La2ZnO4 (C2/m)
functional: r²SCAN
⟨q$_{Bader}$⟩(La): 2.12 e
⟨q$_{Bader}$⟩(Zn): 1.18 e
⟨q$_{Bader}$⟩(O): -1.36 e

BaSiN$_{2}$ (Cmce, No. 64)
functional: r²SCAN
⟨q$_{Bader}$⟩(Ba): 1.47 e
⟨q$_{Bader}$⟩(Si): 3.15 e
⟨q$_{Bader}$⟩(N): -2.31 e